Calculations on Ta4CO3 (space group Pm-3m, #221) with SevenNet-0 (machine-learned potential) yield a cell volume V (Z = 1) of 92.57 Å³.
Calculations on LiCuSe (space group P63/mmc, #194) with r2SCAN yield a unit cell volume of 101.9 Å³ and a number of formula units Z of 2.
With PBE, we obtain for PtCoGeSi (space group Pmc21, #26) a unit cell volume (Z = 2) of 114.2 Å³.
Calculations on lanthanum indate (space group P63/mmc, #194) with PBEsol yield a cell volume V of 154.6 Å³, a number of formula units Z of 2 and a volume per atom of 15.46 Å³.
With r²SCAN+U+rVV10, we obtain for manganese(II) chloride (space group I-42d, #122) a volume of the unit cell of 314.5 Å³ and a number of atoms in the cell of 12.
Calculations on ScSI (space group Pmmn, #59) with BLYP (remark: it relaxed far from the starting structure) yield a conventional cell volume of 314.6 Å³, a number of atoms in the cell of 6 and a volume per atom of 52.44 Å³.
With r2SCAN, we obtain for Ag2HgSiSe2Te2 (space group Pm) a volume of the unit cell (Z = 2) of 456.4 Å³.
Calculations on Sn2Sb12P7 (space group P-3, #147) with r2SCAN yield a unit-cell volume (21 atoms) of 558.6 Å³.